YZrRu2 in Fm-3m | r2SCAN | real dielectric function ε_1(633 nm) 0.91 | imaginary part of the dielectric function at 633 nm 17
Sr3Zn4Si2 in C2/m | PBEsol | formation enthalpy -0.35 eV/atom